compound	space group	theory	nearest-neighbour spacing d(Zn–Zn) [angstrom]	nearest-neighbour bond length d(Zn–In) [angstrom]	nearest-neighbour bond length d(La–Zn) [angstrom]
La2Zn3In2	C2/m	DFT-r2SCAN	2.56	2.77	3.24